DFT results

Ca3Ga3N5 in P-1 | r2SCAN | unit cell volume (22 atoms) 303.4 Å³
Ag3Al5 in P4mm | PBEsol | volume of the unit cell (Z = 1) 129.2 Å³ | volume per atom 16.14 Å³
SrZr7VO16 in P1 | r2SCAN0 | cell volume 309.5 Å³ | number of formula units Z 1
SbIO6 in R-3 | r2SCAN | unit cell volume (hexagonal axes) 279.1 Å³ | number of formula units Z 3
Ba4CuTi3O12 in C2/m | r2SCAN+U | unit cell volume 533.2 Å³ | number of atoms in the cell 40
Ba3SrIn2 in Pmc21 | r2SCAN | unit-cell volume 519.5 Å³ | number of formula units Z 2
LaSb2Se in Cmcm | rev-vdW-DF2 | unit cell volume (Z = 4) 468.8 Å³
barium zirconate in I4/mcm | r2SCAN | cell volume (20 atoms) 297.4 Å³
Ta2MoFe in P4/mmm | PBEsol | cell volume V 60.54 Å³ | number of formula units Z 1
HfTa4Mo in P-1 | PBEsol | volume of the unit cell 106.6 Å³ | number of formula units Z 1 | volume per atom 17.76 Å³
NbMoPt6Zn4 in I4/mmm | r2SCAN+SOC | volume of the unit cell (Z = 2) 351.6 Å³ | volume per atom 14.65 Å³
CaRhH3 in P63/mmc | r2SCAN | conventional cell volume 302.7 Å³ | number of formula units Z 6
gallium(III) telluride in Cc | OFR2 | unit cell volume (20 atoms) 612.3 Å³ | volume per atom 30.61 Å³
HfV3Si3Ge in Pm | PET-OMat-S (machine-learned potential) | unit cell volume (Z = 1) 116.9 Å³
cobalt monosilicide in Pmmn | PBE | unit-cell volume (Z = 2) 45.00 Å³
In3P2As in P3m1 | SCAN | cell volume 158.4 Å³ | number of formula units Z 1
Pt2Y in Fd-3m | r2SCAN | conventional cell volume 447.8 Å³ | number of formula units Z 8
Mn4PuS8 in R-3m | r2SCAN | unit cell volume (hexagonal axes) 839.7 Å³ | number of atoms in the cell 39
AgBiO2 in R-3m | r2SCAN | volume of the conventional unit cell (hexagonal axes, Z = 3) 220.4 Å³ | volume per atom 18.37 Å³
Rb2CaCd2Te4 in C2/m | r2SCAN+rVV10 | unit cell volume (Z = 2) 641.0 Å³
In8PAs7 in I-42m | GFN1-xTB (tight binding) | conventional cell volume 892.7 Å³ | number of formula units Z 2
Nd3Mn2Ga5Sn4 in Immm | PBE | volume of the conventional unit cell (28 atoms) 615.7 Å³
La2PAs in R-3m | PET-OMat-S (machine-learned potential) | unit cell volume (hexagonal axes) 344.2 Å³ | number of formula units Z 3 | volume per atom 28.68 Å³
grossite (calcium dialuminate) | PBEsol | unit cell volume 596.9 Å³ | number of formula units Z 4